Al6Cu6Ca [C2/m], neutral Al on the Cu site (site 1 of 2), 26-atom cell by OFR2 -> density of states within about 0.4 eV of the Fermi level 0.256 states/eV per atom
Au5Ag6Ga [C2/m], neutral Ag-on-Au antisite (next to 6 Ag, 4 Au and 2 Ga), 36-atom cell by DFT (LDA) -> density of states within about 0.4 eV of the Fermi level 0.287 states/eV per atom
Al2HfSr3O9 [P-3m1], neutral O vacancy (next to 1 Al and 1 Hf), 45-atom cell by DFT-r2SCAN -> density of states within about 0.4 eV of the Fermi level 0.444 states/eV per atom
C12H12Cl4AgN2 [P-1], on the lattice of C12H12Cl4CuN2 by DFT (LDA) (remark: doubtful: a missing or small moment may come from starting with too little spin, or none) -> density of states within about 0.4 eV of the Fermi level 0.087 states/eV per atom